DFT results

1. Bi2 Cl1 Nd1 O4 in #123: r²SCAN maximum polar LO phonon wavenumber 529 1/cm
2. PbTi3O7 in P21/m: r²SCAN maximum polar LO phonon wavenumber 906 1/cm
3. P2 Se6 Si1 in #146: r²SCAN and r²SCAN+rVV10 maximum polar LO phonon wavenumber 496 1/cm
4. KGdTe4 in P4/nbm: r²SCAN+rVV10 and PBEsol maximum polar LO phonon wavenumber 170 1/cm